Calculated properties

With revPBE, we obtain for 1T-ZrSe₂ (P-3m1, #164) (remark: it relaxed far from the starting structure) a cell volume of 114.6 Å³, a number of formula units Z of 1 and a volume per atom of 38.19 Å³.
With r²SCAN+rVV10, we obtain for Ca₂PbSnTe₄ (I4/mmm, #139) a unit cell volume of 522.2 Å³, a number of formula units Z of 2 and a volume per atom of 32.64 Å³.
With DFT-r2SCAN, we obtain for NbIr (Pnma, #62) a conventional cell volume (8 atoms) of 133.8 Å³.
With DFT-PBE, we obtain for InGaAl2N4 (P4mm) a cell volume of 85.28 Å³ and a number of formula units Z of 1.
Calculations on WO (Pm-3m) with DFT-r2SCAN yield a unit cell volume (6 atoms) of 69.75 Å³.
With DFT-r2SCAN, we obtain for LiBa2TiN3 (P4/nmm) a unit-cell volume (14 atoms) of 231.3 Å³ and a volume per atom of 16.52 Å³.
With DFT-r2SCAN, we obtain for Sr₃B₂S₆ (R-3c, #167) a volume of the conventional unit cell (hexagonal axes, 66 atoms) of 1562 Å³ and a volume per atom of 23.66 Å³.
With DFT (LDA), we obtain for hcp Cd (P6₃/mmc, #194) a volume of the conventional unit cell of 39.52 Å³ and a number of atoms in the cell of 2.